{"compound": "Al2GaSe3", "space_group": "C2/m", "method": "PET-OMAD-S+D3(BJ) (machine-learned potential)", "unit cell volume (Z = 4) [Å³]": 553.5}